Calculated properties

| Compound | Space group | Case | Theory | Remark | Result |
|---|---|---|---|---|---|
| Ti<sub>5</sub>Mn<sub>4</sub>In | No. 123 | double counting: fixed, kelvin: 600 | r2SCAN+DMFT at 600 K with a fixed double counting | - | magnetic-ion contribution to the states at the poorer edge of the DMFT gap (0 if there is no gap or a wide band sets it) 0.00 % |
| Na<sub>6</sub>MgS<sub>4</sub> | No. 186 | Pm on the Na site (Pm<sub>Na</sub>), Wyckoff 6c, x = 0.47, y = 0.53, z = 0.33, in the chemical potential limit that most favors the defect | r2SCAN with HSE06 band edges | further charges may be stable | E<sub>form</sub> (E<sub>F</sub> at midgap) -0.60 eV |